When PtSbSe (P2₁3) is calculated with r2SCAN meta-GGA, the Tc with μ* = 0.10 is 1.5 K and the Tc with μ* = 0.16 is 0.44 K.

We ran r2SCAN meta-GGA on Al₈C₃N₄ (R3̄m) and found that its Tc with μ* = 0.10 is 0.00 K and its Tc with μ* = 0.16 is 0.00 K.

When NiAs-type RhBi (P6₃/mmc) is calculated with PBEsol + spin-orbit coupling, the Tc with μ* = 0.10 is 5.4 K and the Tc with μ* = 0.16 is 3.4 K.

When ZrPd₂Pt₅ (I4/mmm) is calculated with PBEsol + spin-orbit coupling, the Tc with μ* = 0.10 is 0.00 K and the Tc with μ* = 0.16 is 0.00 K.